ScMn$_{2}$Al$_{4}$ [I4/mmm, #139] by r2SCAN => electronic density of states at the Fermi level N(E$_{F}$) 0.51 per eV per atom